Simulation summary

Calculations on Pd2ScTe3 (P-3m1) with HSE06 yield a conventional cell volume of 291.6 Å³ and a number of formula units Z of 2.